DFT results

crystal & symmetry & system & functional & result \\
\hline
MnNi$_{5}$Zn$_{6}$(001) surface & Immm & thickness t = 5.6 Å & PBEsol & mean distance to the closest neighbouring atom 2.436 Å; film thickness measured between the outermost atomic centers 3.995 Å; minimum nearest-neighbour distance 2.374 Å \\
inverse spinel Al$_{2}$NiO$_{4}$ & Imma & - & r2SCAN+U & net magnetic moment μ 0.00 μB per atom \\